Q: What does DFT (PBEsol) give for monoclinic La2SO6 [C2/c]?
A: The volume of the unit cell (36 atoms) is 486.0 Å³ and the volume per atom is 13.50 Å³.

Task: estimate the HSE06 hybrid DFT result for D03 WTa3.
Answer: volume of the conventional unit cell (Z = 4) 278.1 Å³ and volume per atom 17.38 Å³